Ag12Te6Se [R-3, no. 148]; DFT-r2SCAN; DOS at EF with SOC 0.42 per eV per atom
Ni2HfSb [P63/mmc]; DFT-r2SCAN; DOS at EF with SOC 0.66 per eV per atom
Rb3Pa2USe6 [C2/m, no. 12]; r²SCAN+rVV10; DOS at EF with SOC 0.67 per eV per atom
Sc6Ge2SbS3 [C2/m, no. 12]; DFT-r2SCAN; DOS at EF with SOC 0.22 per eV per atom
CaAu2In5 [Immm, no. 71]; DFT-r2SCAN; DOS at EF with SOC 0.31 per eV per atom
Na2MnI5 [Cm, no. 8]; r²SCAN+U+rVV10; DOS at EF with SOC 0.23 per eV per atom
La2YTe3 [Immm]; r²SCAN+rVV10; DOS at EF with SOC 0.64 per eV per atom
In2BiTe [R-3m]; r²SCAN+rVV10; DOS at EF with SOC 0.34 per eV per atom
Y2NbIr4Si3 [P-4m2, no. 115]; DFT-r2SCAN; DOS at EF with SOC 0.52 per eV per atom; cohesive energy with SOC 6.46 eV/atom
LaPt2Cu [R-3m, no. 166]; DFT-r2SCAN; DOS at EF with SOC 0.42 per eV per atom; cohesive energy with SOC 5.37 eV/atom
Sc2HfP3 [C2/m, no. 12]; DFT-r2SCAN; DOS at EF with SOC 0.25 per eV per atom; cohesive energy with SOC 5.66 eV/atom
Ta4CoRh5 [P-1, no. 2]; DFT-r2SCAN; DOS at EF with SOC 0.75 per eV per atom; cohesive energy with SOC 6.55 eV/atom
Pd8AuGe2 [Immm]; DFT-r2SCAN; DOS at EF with SOC 0.41 per eV per atom
La2Cu4AgSn3 [P-4m2, no. 115]; DFT-r2SCAN; DOS at EF with SOC 0.37 per eV per atom
SnTe2 [Ibam, no. 72]; r²SCAN+rVV10; DOS at EF with SOC 0.017 per eV per atom
La2RhPt4Sn3 [P-4m2, no. 115]; DFT-r2SCAN; DOS at EF with SOC 0.54 per eV per atom
Ni4Pt3 [I4/mmm]; DFT-r2SCAN; DOS at EF with SOC 0.91 per eV per atom; cohesive energy with SOC 4.87 eV/atom
Ca3Pd4Sn2 [C2/m, no. 12]; DFT-r2SCAN; DOS at EF with SOC 0.39 per eV per atom
Y2TiIr2 [C2/c, no. 15]; DFT-r2SCAN; DOS at EF with SOC 0.85 per eV per atom; cohesive energy with SOC 5.97 eV/atom
Sc2PtGa [P4/mmm, no. 123]; DFT-r2SCAN; DOS at EF with SOC 0.38 per eV per atom
ReIr [P-6m2, no. 187]; DFT-r2SCAN; DOS at EF with SOC 0.63 per eV per atom
YTe5 [Cmcm, no. 63]; r²SCAN+rVV10; DOS at EF with SOC 0.29 per eV per atom
Au6Sn12Ge [R-3, no. 148]; DFT-r2SCAN; DOS at EF with SOC 0.33 per eV per atom
MgNi15Sn4 [P4/mmm, no. 123]; DFT-r2SCAN; DOS at EF with SOC 0.59 per eV per atom
CaPtAu3 [Cmcm]; DFT-r2SCAN; DOS at EF with SOC 0.34 per eV per atom
Sr3Ni6Sb4As2 [Immm, no. 71]; DFT-r2SCAN; DOS at EF with SOC 0.51 per eV per atom
InBi [F-43m]; r²SCAN+rVV10; DOS at EF with SOC 0.08 per eV per atom
NiTeO2 [R-3m, no. 166]; r²SCAN+U; DOS at EF with SOC 0.17 per eV per atom
La2PdSn [Amm2, no. 38]; DFT-r2SCAN; DOS at EF with SOC 0.41 per eV per atom
Au4Zn2In [R-3m, no. 166]; DFT-r2SCAN; DOS at EF with SOC 0.26 per eV per atom
Ta2RhTe6 [C2/m, no. 12]; r²SCAN+rVV10; DOS at EF with SOC 0.43 per eV per atom
Nb14SnSb [Cmmm]; DFT-r2SCAN; DOS at EF with SOC 0.86 per eV per atom